DFT results

| crystal | symmetry | method | result |
|---|---|---|---|
| Ba2La2NbAs5 | P21/m | r2SCAN meta-GGA | volume of the conventional unit cell (Z = 4) 1245 Å³; volume per atom 31.13 Å³ |
| orthorhombic Mg3Re2B10 | Cmmm | DFT (PBE) | conventional cell volume (30 atoms) 267.3 Å³ |